First-principles data

formula; symmetry; case; observed; method; remark; result
Ti₂Ag; I4/mmm; cell parameters taken from Zr₂Ag; -; DFT (PBEsol); doubtful; average DOS within approximately ±0.2 eV of the Fermi level 0.670 states/eV per atom
SrMgSi; P-6m2; -; -; PBE+D3(BJ); -; "average DOS within approximately ±0.2 eV of the Fermi level 0.508 states/eV per atom; Fermi-surface average of vF 2.783 10⁵ m/s"
TaSi₂C₃; I-4m2; -; -; DFT-LDA; -; "average DOS within approximately ±0.2 eV of the Fermi level 0.354 states/eV per atom; polycrystalline shear modulus in the Voigt-Reuss-Hill approximation 83.10 GPa; modulus of elasticity (Hill average) 221.2 GPa; C11 406.9 GPa; C12 78.50 GPa; C13 164.8 GPa"
C15 HfW₂; -; [111] axis strained uniaxially by +0.5%; -; DFT (PBEsol); -; "average DOS within approximately ±0.2 eV of the Fermi level 0.434 states/eV per atom; free-carrier plasma energy averaged over all directions 4.731 eV; in-plane Drude plasma frequency 4.735 eV; ωp ∥ c 4.721 eV; direction-averaged ρλ 14.63 10⁻¹⁶ Ω m²; (ρλ)_ab 14.61 10⁻¹⁶ Ω m²"
TaTi2C2N; P-3m1; -; -; r2SCAN meta-GGA; -; average DOS within approximately ±0.2 eV of the Fermi level 0.333 states/eV per atom
Pd; Fm-3m; -; shear modulus 43 GPa (polycrystal, 298 K, coarse-grained, ultrasonic), Young's modulus 117 GPa (fcc), C11 234 GPa, C12 176.1 GPa (fcc); DFT (PBEsol); -; "average DOS within approximately ±0.2 eV of the Fermi level 2.130 states/eV per atom; Fermi-surface average of vF 2.939 10⁵ m/s; polycrystalline shear modulus in the Voigt-Reuss-Hill approximation 54.06 GPa; modulus of elasticity (Hill average) 149.2 GPa; C11 248.3 GPa; C12 185.3 GPa"
CdB₄Ga; Pmmm; -; -; DFT-LDA; -; average DOS within approximately ±0.2 eV of the Fermi level 0.256 states/eV per atom
Hf₂Au; I4/mmm; -; -; DFT (PBE); -; "average DOS within approximately ±0.2 eV of the Fermi level 0.367 states/eV per atom; Fermi-surface average of vF 4.873 10⁵ m/s"
bcc K; -; -; plasma energy 3.9 eV; DFT-LDA; -; "average DOS within approximately ±0.2 eV of the Fermi level 0.668 states/eV per atom; Fermi-surface average of vF 8.568 10⁵ m/s; free-carrier plasma energy averaged over all directions 4.695 eV; direction-averaged ρλ 19.16 10⁻¹⁶ Ω m²"
Co₃Pt₂Ni₃; P-4m2; biaxially strained by +2% in the (001) plane; -; PW91; -; "average DOS within approximately ±0.2 eV of the Fermi level 1.184 states/eV per atom; DOS spin polarization near EF -68.79 %; maximum local spin moment 1.828 μB"
AlB2-type HfB₂; -; -; -; DFT (PBEsol); -; "average DOS within approximately ±0.2 eV of the Fermi level 0.100 states/eV per atom; free-carrier plasma energy averaged over all directions 4.699 eV; in-plane Drude plasma frequency 4.807 eV; ωp ∥ c 4.475 eV; direction-averaged ρλ 22.07 10⁻¹⁶ Ω m²; (ρλ)_ab 21.01 10⁻¹⁶ Ω m²"
Ti6GaSb; P-6m2; at 7.5 GPa; -; DFT-LDA; -; average DOS within approximately ±0.2 eV of the Fermi level 0.974 states/eV per atom
Ti₂Li; P6₃/mmc; -; -; DFT (PBE); -; "average DOS within approximately ±0.2 eV of the Fermi level 1.475 states/eV per atom; DOS spin polarization near EF -1.91 %; maximum local spin moment 0.446 μB"
kotulskite (PdTe); -; P = 3 GPa; -; rev-vdW-DF2; -; "average DOS within approximately ±0.2 eV of the Fermi level 0.490 states/eV per atom; Fermi-surface average of vF 5.843 10⁵ m/s"
Li₂IrGa; F-43m; -; -; DFT-LDA; -; "average DOS within approximately ±0.2 eV of the Fermi level 0.278 states/eV per atom; Fermi-surface average of vF 8.606 10⁵ m/s"
Cu6Zn; R-3m; (11-20) surface, 5.1 Å film; -; DFT (PBEsol); -; average DOS within approximately ±0.2 eV of the Fermi level 0.359 states/eV per atom